DFT results

r²SCAN+rVV10 predicts that HgCd4Se5 (space group #160) has an electron band mass of 0.07 mₑ. r²SCAN predicts that NaLa2PaN4 (space group #42) has an electron band mass of 0.68 mₑ. r²SCAN+D3(BJ) gives C5H10N2S2 (space group #15) an electron band mass of 2.86 mₑ. LDA gives Pb5Se4Te (space group #166) (remark: doubtful) an electron band mass of 0.12 mₑ. r²SCAN+rVV10 gives Ag2TeBr6 (space group #148) an electron band mass of 2.20 mₑ. LDA gives C17H15NO4 (space group #1) an electron band mass of 4.56 mₑ. TASK predicts that GeHfO3 (space group #221) has an electron band mass of 0.32 mₑ. r²SCAN+D3(BJ) gives NaHSe (space group #11) an electron band mass of 0.31 mₑ. r²SCAN gives Na2Sb2(C2O4)F6 (space group #15) an electron band mass of 8.20 mₑ. HISS+SOC predicts that ScSe2 (space group #2) has an electron band mass of 0.48 mₑ. r²SCAN gives Ba3CdNb2O9 (space group #164) an electron band mass of 1.50 mₑ. r²SCAN gives KBe2AlF8 (space group #166) an electron band mass of 0.65 mₑ. r²SCAN+rVV10 gives PbCd2Cl6 (space group #162) an electron band mass of 0.80 mₑ. GGA-PBEsol predicts that Cs3RbAu2Bi2 (space group #6) has an electron band mass of 0.22 mₑ. r²SCAN+rVV10 predicts that SbBr3 (space group Pnma) has an electron band mass of 1.00 mₑ. r²SCAN predicts that NaPuO(AsO4) (space group C2/c) has an electron band mass of 5.10 mₑ.